PET-MAD-S 1.6 (machine-learned potential) run on Li2Zn3Te4 (P-43m) finished: cell volume = 239.0 Å³, number of formula units Z = 1
DFT (PBEsol) run on β-bismuth(III) oxide finished: volume of the conventional unit cell (20 atoms) = 335.1 Å³
DFT (PBEsol) run on Fe (Fm-3m) (remark: doubtful) finished: volume of the unit cell = 39.42 Å³, number of atoms in the cell = 4, volume per atom = 9.856 Å³
r2SCAN+rVV10 run on RbNp₂Cl₇ (Cmmm) finished: cell volume = 653.2 Å³, number of atoms in the cell = 20
DFT (r2SCAN) run on BaNi₂Al₉ (P6/mmm) finished: unit cell volume = 214.1 Å³, number of formula units Z = 1
DFT (r2SCAN) run on SrAuBi (P6₃/mmc) finished: unit-cell volume (6 atoms) = 180.1 Å³
r2SCAN+rVV10 run on Na₂Po₅ (C2/m) finished: volume of the conventional unit cell = 500.4 Å³, number of atoms in the cell = 14
DFT (r2SCAN) run on Ba₄AsBiO (I4mm) finished: unit cell volume = 500.5 Å³, number of formula units Z = 2, volume per atom = 35.75 Å³
DFT (r2SCAN) run on Li₂V₈Au₃H₇ (I4̄m2) finished: unit cell volume (Z = 2) = 417.6 Å³
DFT (r2SCAN) run on Ge₂Sb₂S₅ (Cm) finished: volume of the unit cell (18 atoms) = 432.1 Å³
PET-OMat-S (machine-learned potential) run on GeSi₂ (P3m1) finished: volume of the conventional unit cell = 256.7 Å³, number of formula units Z = 4
DFT (r2SCAN) run on ThZn₄ (I4/mmm) finished: unit cell volume = 184.8 Å³, number of formula units Z = 2, volume per atom = 18.48 Å³